Computed values

With GGA-PBEsol, we obtain for Sr4Se2BrCl3 [Cm] a volume of the unit cell of 604.9 Å³ and a number of formula units Z of 2. Calculations on Cd2BaP2 [P-3m1] with r²SCAN yield a volume of the unit cell of 128.8 Å³ and a number of formula units Z of 1. With r²SCAN, we obtain for MoWSi4 [Cmmm] a volume of the unit cell of 160.7 Å³, a number of formula units Z of 2 and a volume per atom of 13.39 Å³. Calculations on MgNaAs [P4/nmm] with PBE+D3(BJ) yield a volume of the unit cell of 134.4 Å³ and a number of formula units Z of 2. Calculations on Sn2Hg2S2TeSe [Pmm2] with GGA-PBE yield a volume of the unit cell of 420.9 Å³ and a number of formula units Z of 2. With GGA-PBE, we obtain for WO3 (tungstic oxide) [Pm-3m] a volume of the unit cell (Z = 1) of 55.80 Å³. Calculations on SnSi3Ge4 [P3m1] with DFT-LDA yield a volume of the unit cell (8 atoms) of 179.1 Å³ and a volume per atom of 22.38 Å³. With HSE, we obtain for NiCoFe10 [P-1] a volume of the unit cell of 145.1 Å³ and a number of formula units Z of 1.